DFT results

At the GGA-PBEsol level, ZnCu (space group Pmma) shows a volumetric mass density of 8.699 g/cm^3, a mean nearest-neighbour (NN) spacing of 2.527 Å, a lattice parameter a of 4.201 Å, a lattice constant b of 2.720 Å, a lattice parameter c of 4.308 Å and a mean Zn-site bond distance (CN = 12) of 2.602 Å. When ZnCu (zhanghengite, Pm-3m) is measured, the density is 8.32 g/cm³ (calculated from X-ray cell).

At the r²SCAN level, Cu2RhPt (space group I4/mmm) shows a bulk modulus B0 of 213 GPa.